rhombohedral ordered PbS₀.₄Se₀.₂Te₀.₄ (space group R3̄m)
functional: DFT (r2SCAN)
remark: doubtful
electron effective mass: 0.16 m_0

cubic CuPdPtMo (space group F4̄3m)
functional: hybrid DFT (HSE06)
calculated band-gap energy: 0.00 eV

YCrO₃(110) (Pnma) with a RuAs₂(010) (Pnnm) overlayer
functional: r2SCAN+rVV10 with HSE06 band edges
ΔEv (film relative to the substrate): 1.49 eV
ΔEc (film relative to the substrate): -1.95 eV

Sb2TeSe2 (space group R3m), self-trapped electron
functional: r2SCAN+rVV10
remark: no self-trapped carrier was found
energy gain of the trapped state over the delocalized state: 0.00 eV

hexagonal InAgLa (space group P6̄m2)
functional: DFT (r2SCAN)
imaginary part of the interband dielectric function at 0.5 eV: 22
imaginary part of the interband dielectric function at 0.75 eV: 25
imaginary part of the interband dielectric function at 1 eV: 33
imaginary part of the interband dielectric function at 1.25 eV: 23
imaginary part of the interband dielectric function at 1.5 eV: 22
imaginary part of the interband dielectric function at 2 eV: 20

tetragonal Ga₂CuTe₄ (space group I4̄2m)
functional: r2SCAN+rVV10
distance between the nearest copper and tellurium atoms: 2.56 angstrom
distance between the nearest gallium and tellurium atoms: 2.62 angstrom

LaPN2 (space group C2/c)
functional: hybrid DFT (HSE06)
clamped-ion dielectric permittivity ε(∞): 5.33
index of refraction: 2.31
linear birefringence: 0.446
sub-gap reflectivity R: 0.156
electronic contribution to the polarizability: 9.88 Å³ per formula unit

tetragonal MgCaK₂As₂ (space group P4̄m2)
functional: hybrid DFT (HSE06)
calculated band-gap energy: 1.95 eV

orthorhombic ordered Cs₀.₇₅Na₀.₂₅Pb (space group Cmcm)
functional: HSEsol
magnetic moment: 0.00 μ_B/atom

Y2CoPdO6 (space group P21/c)
functional: r2SCAN+U
avg. spin mag. moment per Co (own + induced): 3 μ_B

monoclinic C₁₀H₇N₅O₂ (space group Cc)
functional: r2SCAN+rVV10
E_above_hull: 393 meV/atom
atomisation energy per atom: 5.10 eV atom⁻¹
ρ: 1.57 g cm⁻³

orthorhombic BaKPO₄ (space group Pnma), holes
functional: HSE06 with spin–orbit coupling
remark: The holes are so heavy that they may hop rather than move in bands, which the calculation assumes
thermopower S with 1e+18 carriers/cm³ at 600 K: 828 μV/K
thermopower S with 1e+19 carriers/cm³ at 600 K: 630 μV/K
thermopower S with 1e+20 carriers/cm³ at 600 K: 432 μV/K
thermopower S with 1e+21 carriers/cm³ at 600 K: 233 μV/K

monoclinic PdBa₂Sb₂ (space group C2/m)
functional: hybrid DFT (HSE06)
calculated band-gap energy (incl. SOC): 0.00 eV

C6H2Ag2N2O4 (space group P43)
functional: r2SCAN+rVV10
electron occupation of the 4d subshell per silver atom: 9.9
VBM-referenced center of mass of the occupied Ag 4d partial DOS: -1.91 eV
electron occupation of the 2p subshell per carbon atom: 2.1
VBM-referenced center of mass of the occupied C 2p partial DOS: -6.11 eV
electron occupation of the 2p subshell per oxygen atom: 4.7
VBM-referenced center of mass of the occupied O 2p partial DOS: -3.87 eV

triclinic RuNp₃Rb₂O₁₂ (space group P1̄)
functional: r2SCAN+U
fully spin-polarised energy range at the top of the valence band: 0.62 eV
width of the fully spin-polarized energy window above the CBM: 0.34 eV

monoclinic Sc₂CeK₃S₆ (space group C2/m)
functional: DFT (r2SCAN)
calculated Eg^dir: 0.51 eV

SnGeS3 (space group P21/c), Ge on Sn's site
functional: r2SCAN+rVV10 with HSE06 band edges
(0/2-) thermodynamic transition level above the valence band edge: 1.41 eV
(0/2-) thermodynamic transition level below the conduction band edge: 0.75 eV

monoclinic OsMnGe (space group C2/m)
functional: DFT (r2SCAN)
atomic volume: 14.0 Å³/atom

tetragonal Ga₂Co₂Ba (space group I4/mmm)
functional: PET-OMat-S (machine-learned potential)
atomic volume: 20.6 Å³/atom

monoclinic Pb₂NbO₈Se₂Cl (space group P2₁), Tl substituting for Pb (Tl_Pb), 2a site at (0.18, 0, 0.2)
functional: r2SCAN with HSE06 band edges
remark: further charges may be stable
(+/-) thermodynamic transition level above the valence band edge: 1.05 eV
(+/-) thermodynamic transition level below the conduction band edge: 2.54 eV

cubic GaAs, complex formed by Te substituting for As and a Ga vacancy (Te_As–V_Ga)
functional: DFT (r2SCAN)
remark: v_Ga can rearrange into a lower defect
Eb (Te_As• + V_Ga′′ -> (Te_As-V_Ga)′, positive means attraction): 1.20 eV
Eb (Te_As• + V_Ga′′′ -> (Te_As-V_Ga)′′, positive means attraction): 1.40 eV

monoclinic SnAgYS₃ (space group C2/m)
functional: DFT (r2SCAN)
calculated Eg^dir: 1.37 eV
calculated band-gap energy (incl. SOC): 1.12 eV

orthorhombic CuBaF₅ (space group Immm)
functional: DFT (r2SCAN)
E_above_hull: 73 meV/atom
atomisation energy per atom: 4.21 eV atom⁻¹
ρ: 5.12 g cm⁻³

cubic MgLi₃O (space group Pm3̄m)
functional: HSEsol+SOC
mean density of states in a window of roughly ±0.2 eV centred on EF: 0.395 states/eV per atom
Voigt–Reuss–Hill shear modulus: 14.93 GPa
Young's modulus (Voigt–Reuss–Hill average): 39.79 GPa
elastic stiffness c11: 55.36 GPa
elastic stiffness c12: 31.74 GPa
elastic stiffness c44: 17.46 GPa

orthorhombic SnRbH₃ (space group Pnma)
functional: hybrid DFT (HSE06)
calculated band-gap energy: 3.14 eV

monoclinic ordered Cs₀.₂K₀.₈H (space group C2/m), (001) biaxial strain, ε = -1%
functional: DFT (r2SCAN)
distance from cesium to the furthest atom in its first coordination sphere: 3.058 angstrom
lattice strain perpendicular to the (001) planes: 0.527 %

orthorhombic ZnCa₂O₃ (space group Cmc2₁)
functional: DFT (r2SCAN)
highest polar longitudinal optical phonon frequency: 610 cm^-1

MgCd2ZnTe4 (space group I-4)
functional: DFT (r2SCAN)
formation enthalpy: -0.68 eV atom⁻¹

C6H4CuN5 (space group P-1), holes
functional: HSE06 with spin–orbit coupling
remark: The holes are so heavy that they may hop rather than move in bands, which the calculation assumes
peak thermoelectric power factor per relaxation time at room temperature: 6.2 ×10¹⁰ W/(m K² s)
peak thermoelectric power factor per relaxation time at 600 K: 9.2 ×10¹⁰ W/(m K² s)
peak thermoelectric power factor per relaxation time at 900 K: 9.0 ×10¹⁰ W/(m K² s)

Na6CeO5 (space group I4mm)
functional: the RPA on the volume (on PBEsol's orbitals)
V_RPA: 14.60 Å³/atom

SrPtSb-type PtBaAs
functional: r2SCAN+rVV10
avg. Bader vol. (Ba): 25.8 Å3
avg. Bader vol. (Pt): 27.0 Å3
avg. Bader vol. (As): 24.1 Å3

θ-Al₂O₃, complex formed by N substituting for O and N substituting for O (N_O–N_O)
functional: hybrid DFT (HSE06)
metastable (-/2-) thermodynamic transition level above the valence band edge: 3.35 eV
metastable (-/2-) thermodynamic transition level below the conduction band edge: 3.22 eV